First-principles data

Cr3Au in Pm-3n
functional: r²SCAN+rVV10
V/N: 12.7 Å3/atom

Ag2 Hg1 Si1 Te4 in I-42m, tetragonal, (103) face
functional: r²SCAN+rVV10
surface energy γ: 0.42 J/m^2

Y2Sc3Ru2 in C2/m
functional: r²SCAN
absorption cross section per unit volume of a small sphere in water from 400 to 700 nm: 13 μm²/μm³
absorption cross section per unit volume of a small sphere in water from 700 to 1350 nm: 5.7 μm²/μm³

Ag6 Au1 Bi1 in P-6m2, hexagonal
functional: r²SCAN
resistivity–mean free path product along the worst axis: 18.3 ×10⁻¹⁶ Ω m²

F1 Na3 Te1 in Pm-3m, cubic, -0.8% biaxial strain parallel to (001)
functional: LDA
strain energy per atom: 0.628 meV per atom
avg. in-plane stress (+ = tension): -0.673 GPa

Cr2 Rh1 Te6 in P-31m, trigonal
functional: r²SCAN + SOC
magnetic anisotropy constant K: 0.62 MJ/m³
E_MCA: 0.44 meV per magnetic atom

Ba1 Nd2 O5 Zn1 in I4/mcm, tetragonal
functional: r²SCAN
m*_DOS (electrons): 0.84 mₑ
Nc at 300 K: 1.9e+19 per cm³
energy distance from the lowest conduction band to the next: 0.96 eV
effective mass (holes): 1.5 mₑ
mh* (DOS): 2.5 mₑ
Nv at 300 K: 1e+20 per cm³

cubic double perovskite strontium aluminum niobate, Sr_i diffusion, ion charge: 2, path: the easiest
functional: r²SCAN on a learned potential's paths
Em: 1.43 eV

In1 Mn1 O6 Ta1 in P42nm, tetragonal
functional: HSE06
calculated VBM–CBM gap: 2.80 eV

C9H8BrNO in P-1, triclinic, external pressure of 6 GPa
functional: rVV10
remark: without LO-TO splitting
ω_max(Γ): 3182 cm^-1

F1 Nd1 Se1 in P4/nmm, tetragonal, (101) face, top layer Se, then F, from the bulk band edges
functional: HSE06
remark: 4f levels left out
E_vac − E_CBM: 4.43 eV

CdS–Hg0.3125Mg0.6875S0.5Se0.5 heterointerface on InP(110)
functional: HSE06 + SOC
conduction band offset Ec(Hg0.3125Mg0.6875S0.5Se0.5) − Ec(CdS): 0.171 eV
valence band offset Ev(CdS) − Ev(Hg0.3125Mg0.6875S0.5Se0.5): -0.0738 eV
calculated band gap Eg of CdS: 2.09 eV
calculated band gap Eg of Hg0.3125Mg0.6875S0.5Se0.5: 2.18 eV

CsTlCuCl4 in P21/m
functional: r²SCAN+rVV10
V/N: 29.0 Å3/atom

Cu1 Pd3 Zr2 in P4mm, tetragonal
functional: r²SCAN
phonon-limited resistivity at 300 K along the most conductive direction (r2SCAN, with any spin-orbit correction): 9.83 μΩ·cm

C15H9BrN2O in P-1, triclinic
functional: r²SCAN+rVV10
electron effective mass: 6.40 mₑ

Ba1 F1 Na1 Se1 in P4/nmm, tetragonal
functional: HSE06
calculated Eg (direct): 3.85 eV
calculated Eg^SOC: 3.71 eV
calculated minimum direct band gap with spin-orbit coupling: 3.71 eV

Mg2Zn3S3Te2 in R3m, +1% uniaxial strain along [1-100]
functional: HSE06
calculated smallest direct gap: 1.530 eV
strain energy per atom: 0.521 meV per atom
uniaxial stress (+ tensile, − compressive): 0.678 GPa

Ga2 Rh5 Si1 in Pbam, orthorhombic
functional: r²SCAN
reflectance at a wavelength of 450 nm: 58 %
reflectance at a wavelength of 550 nm: 63 %
reflectance at a wavelength of 633 nm: 60 %
reflectance at a wavelength of 650 nm: 59 %

Ca2AgAu7 in P-4m2
functional: r²SCAN
reflectance at a wavelength of 450 nm: 39 %
reflectance at a wavelength of 550 nm: 52 %
reflectance at a wavelength of 633 nm: 58 %
reflectance at a wavelength of 650 nm: 60 %

LaAl0.25Sc0.75O3–Ba0.5Sr0.5TiO3 heterointerface on Ba0.5Sr0.5TiO3(001)
functional: a dielectric-dependent hybrid + SOC
valence band offset Ev(LaAl0.25Sc0.75O3) − Ev(Ba0.5Sr0.5TiO3): -0.298 eV
calculated band gap Eg of LaAl0.25Sc0.75O3: 6.302 eV
calculated band gap Eg of Ba0.5Sr0.5TiO3: 3.286 eV

gallium telluride in C2/m, monoclinic
functional: r²SCAN+rVV10
elastic constant C46: -4.5 GPa

C6H14O9 in C2/c, monoclinic
functional: r²SCAN+rVV10
electron effective mass: 6.00 mₑ

WC-type zirconium monotelluride
functional: r²SCAN + SOC
remark: The undoped crystal's own electrons and holes change the coefficient by 10 μV/K or more up to 10²⁰ per cm³ at 300 K, up to 10²⁰ at 600 K and up to 10²¹ at 900 K, and the second set's often at heavier doping and lower temperature too. Those values hang on the overlap, and on giving electrons and holes the same relaxation time. r2SCAN can close a real gap. HSE06 gives these bands no gap
intrinsic carrier density at 300 K: 1.3e+20 per cm³
intrinsic carrier density at 600 K: 2.1e+20 per cm³
intrinsic carrier density at 900 K: 3.1e+20 per cm³

Lu2MoO6 in I-42m, (101) surface, ending in LuO over O, from the bulk band edges
functional: r²SCAN
E_vac − E_CBM: 3.38 eV

Nb2 S9 in P-1, triclinic, As_S center, 2i, frac. coords. 0.01 0.58 0.79, growth conditions minimizing the defect's E_form
functional: r²SCAN+rVV10 with HSE06 band edges
ΔHf (EF = E_VBM + Eg/2): 0.35 eV

Cu1 Rh5 Sc6 in Immm, orthorhombic
functional: r²SCAN
E_form: -0.93 eV per atom

Cd1 F12 Sb2 in P-1, triclinic
functional: r²SCAN+rVV10
convex hull distance ΔE_hull: 0.0 meV per atom
E_coh per atom: 3.69 eV per atom
density: 4.70 g/cc
formation energy with SOC: -2.512 eV per atom

La3Ni2O7 in Cmcm, (201) surface, ending in Ni over La and 2 O
functional: r²SCAN
magnetization integrated within the sphere around each topmost Ni atom: 1.29 μ_B

SrRhSi2 in Cmcm
functional: r²SCAN
elastic constant C11: 195 GPa
elastic constant C12: 35.7 GPa
elastic constant C13: 107 GPa
elastic constant C22: 112 GPa
elastic constant C23: 41.7 GPa
elastic constant C33: 143 GPa

Bi6 Ga1 Nb3 O18 in P1, triclinic
functional: r²SCAN
modulus of rigidity: 47.5 GPa
modulus of elasticity: 118 GPa
Poisson's coefficient ν: 0.24
density: 8.24 g/cc
bulk modulus −V(∂P/∂V): 74.6 GPa
universal elastic anisotropy index: 0.72

Cu3 Ga1 K1 Ni3 O28 P8 in P1, triclinic
functional: r²SCAN+U
E_form: -2.10 eV per atom

At1 Cl4 Li5 in P3m1, trigonal
functional: r²SCAN shifted to the HSE06 gap + SOC
long-wavelength limit of the optical refractive index n∞: 1.71
optical dielectric constant: 2.91
n(589 nm): 1.74
Δn(λ → ∞): 0.006
birefringence at 589 nm: 0.003
threshold energy for direct absorption of 1 per micrometer: 4.02 eV